First-principles data

| crystal | space group | method | formation energy per atom [eV atom⁻¹] |
|---|---|---|---|
| Zr2Au2Ga3 | Cmcm | r2SCAN | -0.51 |